Computed values

Compound	Symmetry	Theory	Remark	Result
wurtzite AlP	P63mc	DFT-PBEsol	-	unit cell volume (4 atoms) 81.72 Å³
GaAl2SI5	No. 2	DFT (r2SCAN)	-	volume of the conventional unit cell (Z = 4) 1598 Å³
SnSiO4	No. 3	PBE+D3	-	volume of the conventional unit cell 267.7 Å³; number of formula units Z 3; volume per atom 14.87 Å³
CeSn	No. 141	HSE03	doubtful: the run may have ended in a false, metastable or unconverged electronic or spin state	unit cell volume (8 atoms) 231.1 Å³
ScZrSi2As2	No. 99	HISS	-	unit cell volume 108.0 Å³; number of atoms in the cell 6
HoPO4 (holmium phosphate)	No. 141	revPBE	-	unit-cell volume (24 atoms) 297.8 Å³
CsScHfO4	I-4	DFT (r2SCAN)	-	conventional cell volume 333.8 Å³; number of atoms in the cell 14
BiPd3Te3	No. 156	r2SCAN+rVV10	-	unit cell volume (7 atoms) 161.7 Å³; volume per atom 23.10 Å³
Sc2PbS4	R-3m	rVV10	-	volume of the unit cell (hexagonal axes, 21 atoms) 549.8 Å³
In5Al2GaSe8	C2	DFT-PBEsol	-	cell volume V 810.9 Å³; number of formula units Z 2
CaMgCu2P2	No. 164	DFT (r2SCAN)	-	unit cell volume 100.1 Å³; number of atoms in the cell 6
CrRh4CuAl2	P4/mmm	SevenNet-l3i5 (machine-learned potential)	-	unit-cell volume (Z = 1) 107.3 Å³; volume per atom 13.41 Å³
D022 tantalum trialuminide	-	DFT (r2SCAN)	-	volume of the conventional unit cell (8 atoms) 125.1 Å³; volume per atom 15.64 Å³
TaVO5	No. 62	r2SCAN+U+rVV10	-	unit cell volume 457.8 Å³; number of formula units Z 4
SiC (silicon carbide)	No. 136	hybrid DFT (HSE06)	-	unit cell volume 85.76 Å³; number of formula units Z 4
BaPtO3 (barium platinate)	No. 12	DFT (r2SCAN)	-	unit cell volume 308.0 Å³; number of formula units Z 4; volume per atom 15.40 Å³
Pt (platinum)	-	MEAM (force field)	-	unit cell volume 60.12 Å³; number of atoms in the cell 4
CoAgCu4	No. 8	PET-OMat-S (machine-learned potential)	-	volume of the unit cell 152.3 Å³; number of formula units Z 2
Th3P4-type zirconium(IV) nitride	-	DFT (r2SCAN)	-	cell volume V (28 atoms) 311.4 Å³
ZrVAl	No. 99	DFT (r2SCAN)	-	cell volume V 104.2 Å³; number of formula units Z 2
LiMg2AsI2	No. 164	r2SCAN+rVV10	-	cell volume V 167.5 Å³; number of formula units Z 1; volume per atom 27.92 Å³
MgWMoN4	No. 160	DFT (r2SCAN)	-	volume of the unit cell (hexagonal axes, 21 atoms) 201.2 Å³
Li2AlGaSe4	No. 5	PET-OMat-S (machine-learned potential)	-	volume of the unit cell 382.2 Å³; number of formula units Z 2
B19 MoRh	-	DFT (r2SCAN)	-	unit-cell volume 57.91 Å³; number of atoms in the cell 4
Cs2SnCl5I	No. 107	AM05	-	volume of the conventional unit cell (18 atoms) 637.0 Å³
Rh2CuAl	No. 225	revTPSS	-	cell volume V 206.3 Å³; number of atoms in the cell 16; volume per atom 12.89 Å³
Hg7Ga2H2Te9	No. 38	r2SCAN+D4	-	volume of the unit cell 1278 Å³; number of formula units Z 2
spinel ZnCo2S4	-	DFT (r2SCAN)	-	volume of the unit cell 880.9 Å³; number of atoms in the cell 56
TiMo5	No. 65	hybrid DFT (HSE06)	-	unit cell volume 184.4 Å³; number of atoms in the cell 12
SiPF7	R3m	r2SCAN+rVV10	-	cell volume V (hexagonal axes) 433.4 Å³; number of formula units Z 3; volume per atom 16.05 Å³
NaH	Fm-3m	DFT (r2SCAN)	-	conventional cell volume (8 atoms) 110.3 Å³; volume per atom 13.79 Å³
Ti7CrCN3	No. 5	DFT-PBE	-	unit-cell volume (Z = 2) 301.9 Å³